DFT results

crystal & space group & method & result & expt. \\
\hline
trigonal beryllium aluminum oxide & P$\bar{3}$m1, #164 & DFT-r2SCAN & theoretical density 3.68 g/cm^3; decomposition energy ΔE$_d$ (compound minus competing phases) 60 meV/atom; atomization energy per atom 6.36 eV per atom & BeAl2O4 (chrysoberyl, orthorhombic, Pnma): density = 3.6997 g/cm³ (X-ray) \\
cubic K$_2$LiNiH$_6$ & Fm$\bar{3}$m, #225 & DFT-PBE & theoretical density 2.12 g/cm^3; decomposition energy ΔE$_d$ (compound minus competing phases) 76 meV/atom; atomization energy per atom 2.34 eV per atom; total DOS at the Fermi energy 0.21 per eV per atom & - \\